Computed values

[r2SCAN+rVV10] monoclinic Nb2SiTe4 [P2_1/c, #14]: elastic constant (C44) = 12.4 GPa, elastic constant (C55) = 9.8 GPa, elastic constant (C66) = 69.4 GPa, elastic constant (C15) = -2.9 GPa, elastic constant (C25) = 3.1 GPa, elastic constant (C35) = -0.2 GPa
[r2SCAN] hexagonal Zr5InBi3 [P6_3/mcm, #193]: quadrupole coupling size (Bi) = 52.4 MHz, highest NQR line (Bi) = 8.64 MHz
[r2SCAN] LiScAlBiO6 [R3], +1.5% uniaxial strain along [1-100]: lowest optical phonon at the zone centre (negative if imaginary) = 171.7 cm⁻¹, mean electronic relative permittivity = 4.614, long-wavelength refractive index (mean over directions) = 2.148
[HSE06] tetragonal RuRh3 [I4/mmm, #139]: lowest optical phonon at the zone centre (negative if imaginary) = 169.7 cm⁻¹
[HSE06 + SOC] cubic tricopper nitride, conduction electrons: Seebeck coefficient at 900 K (doping 1e+18 per cm³) = -475 μV/K, Seebeck coefficient at 900 K (doping 1e+19 per cm³) = -394 μV/K, Seebeck coefficient at 900 K (doping 1e+20 per cm³) = -206 μV/K, Seebeck coefficient at 900 K (doping 1e+21 per cm³) = -67 μV/K
[r2SCAN] BiV3O9 [C2221]: largest electrons' part of the Pockels coefficient = 0.25 pm/V
[r2SCAN+U] tetragonal Mn2VO6 [P4_2/mnm, #136]: rms displacement along one axis at 0 K (Mn) = 0.034 Å, rms displacement along one axis at 0 K (V) = 0.037 Å, rms displacement along one axis at 0 K (O) = 0.051 Å
[r2SCAN] orthorhombic Mg2AgN [Cmcm, #63]: reflectance (450 nm) = 46 %, reflectance (550 nm) = 54 %, reflectance (633 nm) = 61 %, reflectance (650 nm) = 62 %
[r2SCAN] Ca5PdAu2 [Pbam]: absorption of a small sphere in water (400 to 700 nm) = 49 μm²/μm³, absorption of a small sphere in water (700 to 1350 nm) = 5.4 μm²/μm³
[r2SCAN] monoclinic Li2CrZrS4 [P2/m, #10]: site moments (Cr) = 3.18 μB, site moments (Zr) = 0.06 μB
[r2SCAN+rVV10] triclinic InVO4 (indium orthovanadate) [P-1, #2], (01-1) surface plane: surface ionization energy = 7.1 eV
[r2SCAN] trigonal Sr3CaTc2N6 [P-3m1, #164]: theoretical least direct gap = 1.44 eV
[r2SCAN with HSE06 band edges] NiSi2 on top of Si (100), with interfacial Zn (remark: this method failed its lab check): electron barrier = 0.50 eV, hole barrier = 0.62 eV
[r2SCAN] tetragonal TaW2Pd(001) surface [P4/mmm, #123] (remark: on the first side of (001), next to Pd): energy of H2O's fragments side by side in r2SCAN = -0.53 eV
[r2SCAN] orthorhombic Ru2HfSi [Cmcm, #63]: mean Bader basin volume (Ru) = 17.8 Å³, mean Bader basin volume (Hf) = 12.5 Å³, mean Bader basin volume (Si) = 11.6 Å³
[SevenNet-l3i5 (machine-learned potential)] MgSc2GeO6 [P-3m1], +0.8% biaxial strain in the (0001) plane: lowest optical phonon at the zone centre (negative if imaginary) = 55.69 cm⁻¹
[r2SCAN + SOC] monoclinic YAg2SbS4 [P2/m, #10] (remark: The undoped crystal's own electrons and holes change the coefficient by 10 μV/K or more up to 10¹⁸ per cm³ at 600 K and up to 10¹⁹ at 900 K, and the second set's often at heavier doping and lower temperature too. Those values hang on the gap, and on giving electrons and holes the same relaxation time. r2SCAN usually makes a gap too narrow. HSE06 gives these bands a gap of 0.79 eV): undoped conductivity over relaxation time (300 K) = 0.00015 ×10¹⁸ per Ω m s, undoped conductivity over relaxation time (600 K) = 0.050 ×10¹⁸ per Ω m s, undoped conductivity over relaxation time (900 K) = 0.53 ×10¹⁸ per Ω m s
[HSE06 + SOC] Al0.3125Ga0.6875As/In0.1875Al0.8125P on AlAs0.4375P0.5625(001): electron barrier from the first layer into the second = -0.450 eV, hole barrier from the first layer into the second = 0.896 eV, theoretical first layer's gap = 1.774 eV, theoretical second layer's gap = 2.220 eV
[r2SCAN] orthorhombic Ba3Ag8 [Immm, #71]: nearest neighbours (Ag–Ag) = 2.75 Å, nearest neighbours (Ba–Ag) = 3.53 Å
[r2SCAN+U+rVV10] CrPaCl6 [C2/m]: magnetisation = 0.27 T
[HSE06] C11H10Cu2I2N2S [P-1], O on N's site, site 2i at 0.13 0.42 0.38: transition level above valence band (+1/0) = 0.91 eV, transition level below conduction band (+1/0) = 1.86 eV
[r2SCAN] tetragonal Mg5ZnSn [P4/mmm, #123]: volume = 22 Å³/atom
[HSE06] tetragonal HgCdTe2 [P-4m2, #115], point defect H(i): transition level above valence band (+1/0) = 0.72 eV, transition level below conduction band (+1/0) = 0.00 eV
[r2SCAN] hexagonal W2MnFe3 [P6_3/mmc, #194]: interband ε2 (0.5 eV) = 68, interband ε2 (0.75 eV) = 54, interband ε2 (1 eV) = 56, interband ε2 (1.25 eV) = 52, interband ε2 (1.5 eV) = 50, interband ε2 (2 eV) = 32